First-principles data

When SrGaAlS4 (P4/nbm) (evaluated at temperature T = 600 K) is calculated with r2SCAN, the phonon thermal conductivity along the a axis is 1.1 W/(m K), the lattice thermal conductivity κ_l in the b direction is 1.1 W/(m K) and the κ_lat (c axis) is 3.5 W/(m K).
When BaHo2PdO5 (P4/mbm) (evaluated at temperature T = 300 K) is calculated with r2SCAN, the lattice thermal conductivity (k_L) is 3.2 W/(m K), the κ_lat without phonon-isotope scattering is 3.2 W/(m K), the lattice thermal conductivity at a grain size of 100 nm is 2.6 W/(m K), the lattice contribution to the thermal diffusivity is 1.2 mm²/s, the C_V per unit volume is 2.53 MJ/(m³ K) and the heat-capacity-weighted relative anharmonic linewidth (% of phonon frequency) is 3.2.
When GaSiSe (R-3m) (evaluated at temperature T = 600 K) is calculated with r2SCAN+rVV10, the lattice thermal conductivity (k_L) is 11 W/(m K), the κ_lat without phonon-isotope scattering is 12 W/(m K), the lattice thermal conductivity at a grain size of 100 nm is 6.6 W/(m K), the lattice contribution to the thermal diffusivity is 6.4 mm²/s, the C_V per unit volume is 1.73 MJ/(m³ K) and the heat-capacity-weighted relative anharmonic linewidth (% of phonon frequency) is 1.5.
We ran r2SCAN on GdScO3 (R-3) (evaluated at temperature T = 600 K) and found that its lattice thermal conductivity (k_L) is 3.4 W/(m K), its κ_lat without phonon-isotope scattering is 3.5 W/(m K), its lattice thermal conductivity at a grain size of 100 nm is 2.5 W/(m K), its lattice contribution to the thermal diffusivity is 1.2 mm²/s, its C_V per unit volume is 2.92 MJ/(m³ K) and its heat-capacity-weighted relative anharmonic linewidth (% of phonon frequency) is 4.6.
We ran r2SCAN+rVV10 on MgGa2SnAs4 (I-42m) (evaluated at temperature T = 300 K) and found that its lattice thermal conductivity (k_L) is 16 W/(m K), its κ_lat without phonon-isotope scattering is 16 W/(m K), its lattice thermal conductivity at a grain size of 100 nm is 6.4 W/(m K), its lattice contribution to the thermal diffusivity is 10 mm²/s, its C_V per unit volume is 1.55 MJ/(m³ K) and its heat-capacity-weighted relative anharmonic linewidth (% of phonon frequency) is 0.66.
We ran r2SCAN on MgSO4 (Pnma) (evaluated at temperature T = 300 K) and found that its lattice thermal conductivity (k_L) is 5.7 W/(m K), its κ_lat without phonon-isotope scattering is 5.8 W/(m K), its lattice thermal conductivity at a grain size of 100 nm is 4.0 W/(m K), its lattice contribution to the thermal diffusivity is 2.5 mm²/s, its C_V per unit volume is 2.26 MJ/(m³ K) and its heat-capacity-weighted relative anharmonic linewidth (% of phonon frequency) is 1.9.
When Ba2Sc2O5 (Pbam) (evaluated at temperature T = 300 K) is calculated with r2SCAN, the lattice thermal conductivity (k_L) is 4.2 W/(m K), the κ_lat without phonon-isotope scattering is 4.2 W/(m K), the lattice thermal conductivity at a grain size of 100 nm is 3.0 W/(m K), the lattice contribution to the thermal diffusivity is 1.9 mm²/s, the C_V per unit volume is 2.20 MJ/(m³ K) and the heat-capacity-weighted relative anharmonic linewidth (% of phonon frequency) is 2.5.
We ran r2SCAN on MgP2 (Cmce) (at 600 K) and found that its phonon thermal conductivity along the a axis is 2.1 W/(m K), its lattice thermal conductivity κ_l in the b direction is 1.5 W/(m K) and its κ_lat (c axis) is 1.9 W/(m K).
We ran r2SCAN+U on V3OF5 (C2/m) (evaluated at temperature T = 300 K) and found that its phonon thermal conductivity along the a axis is 11 W/(m K), its lattice thermal conductivity κ_l in the b direction is 8.4 W/(m K) and its κ_lat (c axis) is 8.5 W/(m K).
We ran r2SCAN on Ce3CuGeS7 (P6_3) (evaluated at temperature T = 600 K) and found that its phonon thermal conductivity along the a axis is 1.1 W/(m K), its lattice thermal conductivity κ_l in the b direction is 1.1 W/(m K) and its κ_lat (c axis) is 1.4 W/(m K).
When Gd2IrO6 (P2_12_12_1) (evaluated at temperature T = 600 K) is calculated with r2SCAN, the phonon thermal conductivity along the a axis is 2.1 W/(m K), the lattice thermal conductivity κ_l in the b direction is 2.1 W/(m K) and the κ_lat (c axis) is 1.9 W/(m K).
When CaAl2SiO6 (Cc) (evaluated at temperature T = 300 K) is calculated with r2SCAN, the phonon thermal conductivity along the a axis is 7.7 W/(m K), the lattice thermal conductivity κ_l in the b direction is 8.0 W/(m K) and the κ_lat (c axis) is 8.8 W/(m K).
We ran r2SCAN+U on mariinskite (BeCr2O4) (evaluated at temperature T = 300 K) and found that its phonon thermal conductivity along the a axis is 40 W/(m K), its lattice thermal conductivity κ_l in the b direction is 49 W/(m K) and its κ_lat (c axis) is 53 W/(m K).
We ran r2SCAN+rVV10 on ordered Sc2Te2.5Se0.5 (C2/m) (evaluated at temperature T = 300 K) and found that its phonon thermal conductivity along the a axis is 2.3 W/(m K), its lattice thermal conductivity κ_l in the b direction is 4.1 W/(m K) and its κ_lat (c axis) is 1.8 W/(m K).
When Au3AsS3 (R3c) (evaluated at temperature T = 600 K) is calculated with r2SCAN, the lattice thermal conductivity (k_L) is 0.42 W/(m K), the κ_lat without phonon-isotope scattering is 0.42 W/(m K), the lattice thermal conductivity at a grain size of 100 nm is 0.39 W/(m K), the lattice contribution to the thermal diffusivity is 0.23 mm²/s, the C_V per unit volume is 1.82 MJ/(m³ K) and the heat-capacity-weighted relative anharmonic linewidth (% of phonon frequency) is 4.2.
When La2GeO4(CO3) (P-1) (evaluated at temperature T = 300 K) is calculated with r2SCAN, the lattice thermal conductivity (k_L) is 2.3 W/(m K), the κ_lat without phonon-isotope scattering is 2.3 W/(m K), the lattice thermal conductivity at a grain size of 100 nm is 1.9 W/(m K), the lattice contribution to the thermal diffusivity is 1.0 mm²/s, the C_V per unit volume is 2.21 MJ/(m³ K) and the heat-capacity-weighted relative anharmonic linewidth (% of phonon frequency) is 2.6.
We ran r2SCAN+rVV10 on Ba3CeZrS6 (R-3c) (at 600 K) and found that its phonon thermal conductivity along the a axis is 0.87 W/(m K), its lattice thermal conductivity κ_l in the b direction is 0.87 W/(m K) and its κ_lat (c axis) is 1.4 W/(m K).
When Bi2MgPtO6 (P21/c) (at 300 K) is calculated with r2SCAN, the phonon thermal conductivity along the a axis is 5.1 W/(m K), the lattice thermal conductivity κ_l in the b direction is 3.4 W/(m K) and the κ_lat (c axis) is 4.5 W/(m K).
When ScIn(BO3)2 (R-3) (at 600 K) is calculated with r2SCAN, the lattice thermal conductivity (k_L) is 6.6 W/(m K), the κ_lat without phonon-isotope scattering is 6.8 W/(m K), the lattice thermal conductivity at a grain size of 100 nm is 4.8 W/(m K), the lattice contribution to the thermal diffusivity is 1.9 mm²/s, the C_V per unit volume is 3.42 MJ/(m³ K) and the heat-capacity-weighted relative anharmonic linewidth (% of phonon frequency) is 2.4.
When alpha-SrCr2O4 (evaluated at temperature T = 300 K) is calculated with r2SCAN+U, the phonon thermal conductivity along the a axis is 17 W/(m K), the lattice thermal conductivity κ_l in the b direction is 8.7 W/(m K) and the κ_lat (c axis) is 20 W/(m K).
When L-Mg2NF (evaluated at temperature T = 600 K) is calculated with r2SCAN, the phonon thermal conductivity along the a axis is 7.4 W/(m K), the lattice thermal conductivity κ_l in the b direction is 7.4 W/(m K) and the κ_lat (c axis) is 5.1 W/(m K).
We ran r2SCAN+rVV10 on AcCl3 (P6_3/m) (evaluated at temperature T = 600 K) and found that its lattice thermal conductivity (k_L) is 1.4 W/(m K), its κ_lat without phonon-isotope scattering is 1.4 W/(m K), its lattice thermal conductivity at a grain size of 100 nm is 1.1 W/(m K), its lattice contribution to the thermal diffusivity is 0.95 mm²/s, its C_V per unit volume is 1.43 MJ/(m³ K) and its heat-capacity-weighted relative anharmonic linewidth (% of phonon frequency) is 4.4.
When BiCoRuO6 (P312) (evaluated at temperature T = 600 K) is calculated with r2SCAN+U (remark: metallic, and in good metals electrons carry most of the heat; the lattice part leaves out scattering by electrons, so may be too high), the lattice thermal conductivity (k_L) is 2.6 W/(m K), the κ_lat without phonon-isotope scattering is 2.6 W/(m K), the lattice thermal conductivity at a grain size of 100 nm is 2.3 W/(m K), the lattice contribution to the thermal diffusivity is 0.77 mm²/s, the C_V per unit volume is 3.31 MJ/(m³ K) and the heat-capacity-weighted relative anharmonic linewidth (% of phonon frequency) is 3.7.
We ran r2SCAN+U on InGeWO6 (P42nm) (at 600 K) and found that its phonon thermal conductivity along the a axis is 7.1 W/(m K), its lattice thermal conductivity κ_l in the b direction is 7.1 W/(m K) and its κ_lat (c axis) is 6.8 W/(m K).
We ran r2SCAN on AuScSnS3 (Cmcm) (evaluated at temperature T = 300 K) and found that its lattice thermal conductivity (k_L) is 1.5 W/(m K), its κ_lat without phonon-isotope scattering is 1.5 W/(m K), its lattice thermal conductivity at a grain size of 100 nm is 1.2 W/(m K), its lattice contribution to the thermal diffusivity is 0.88 mm²/s, its C_V per unit volume is 1.71 MJ/(m³ K) and its heat-capacity-weighted relative anharmonic linewidth (% of phonon frequency) is 6.2.
When SrB2C2 (I4/mcm) (evaluated at temperature T = 300 K) is calculated with r2SCAN, the lattice thermal conductivity (k_L) is 35 W/(m K), the κ_lat without phonon-isotope scattering is 38 W/(m K), the lattice thermal conductivity at a grain size of 100 nm is 21 W/(m K), the lattice contribution to the thermal diffusivity is 18 mm²/s, the C_V per unit volume is 1.96 MJ/(m³ K) and the heat-capacity-weighted relative anharmonic linewidth (% of phonon frequency) is 0.78.
We ran r2SCAN on Na2CuAs (Cmcm) (at 300 K) and found that its lattice thermal conductivity (k_L) is 2.2 W/(m K), its κ_lat without phonon-isotope scattering is 2.2 W/(m K), its lattice thermal conductivity at a grain size of 100 nm is 1.8 W/(m K), its lattice contribution to the thermal diffusivity is 1.1 mm²/s, its C_V per unit volume is 1.91 MJ/(m³ K) and its heat-capacity-weighted relative anharmonic linewidth (% of phonon frequency) is 2.6.
We ran r2SCAN+U on Ca2CoWO6 (P2_1/c) (evaluated at temperature T = 300 K) and found that its lattice thermal conductivity (k_L) is 4.7 W/(m K), its κ_lat without phonon-isotope scattering is 4.7 W/(m K), its lattice thermal conductivity at a grain size of 100 nm is 3.5 W/(m K), its lattice contribution to the thermal diffusivity is 1.7 mm²/s, its C_V per unit volume is 2.79 MJ/(m³ K) and its heat-capacity-weighted relative anharmonic linewidth (% of phonon frequency) is 2.3.
We ran r2SCAN+U on CoSiF6 (R-3) (evaluated at temperature T = 300 K) and found that its lattice thermal conductivity (k_L) is 6.0 W/(m K), its κ_lat without phonon-isotope scattering is 6.0 W/(m K), its lattice thermal conductivity at a grain size of 100 nm is 4.5 W/(m K), its lattice contribution to the thermal diffusivity is 2.1 mm²/s, its C_V per unit volume is 2.80 MJ/(m³ K) and its heat-capacity-weighted relative anharmonic linewidth (% of phonon frequency) is 2.1.
We ran r2SCAN on scheelite EuVO4 (evaluated at temperature T = 300 K) and found that its lattice thermal conductivity (k_L) is 6.3 W/(m K), its κ_lat without phonon-isotope scattering is 6.3 W/(m K), its lattice thermal conductivity at a grain size of 100 nm is 4.3 W/(m K), its lattice contribution to the thermal diffusivity is 2.5 mm²/s, its C_V per unit volume is 2.54 MJ/(m³ K) and its heat-capacity-weighted relative anharmonic linewidth (% of phonon frequency) is 1.6.
When CuCo2(PO4)2 (P-1) (evaluated at temperature T = 600 K) is calculated with r2SCAN+U, the phonon thermal conductivity along the a axis is 5.2 W/(m K), the lattice thermal conductivity κ_l in the b direction is 4.7 W/(m K) and the κ_lat (c axis) is 4.0 W/(m K).
When Sr3V2H2O5 (Immm) (evaluated at temperature T = 300 K) is calculated with r2SCAN, the phonon thermal conductivity along the a axis is 7.7 W/(m K), the lattice thermal conductivity κ_l in the b direction is 9.9 W/(m K) and the κ_lat (c axis) is 6.3 W/(m K).